DFT results

## Y₃Ru₂Ni [P4/mmm, #123]
PBEsol+DMFT results
electronic specific heat coefficient: 6.000 mJ/(mol K²)